| compound | symmetry | method | formation energy relative to the convex hull [meV/atom] | cohesion energy [eV atom⁻¹] | N(EF) [per eV per atom] | bare Sommerfeld coefficient [mJ/(mol K²)] | mass density [g/cm3] |
|---|---|---|---|---|---|---|---|
| Cu6MgS6 | R-3m, no. 166 | DFT-r2SCAN | 31 | 3.76 | 0.38 | 11.6 | 4.63 |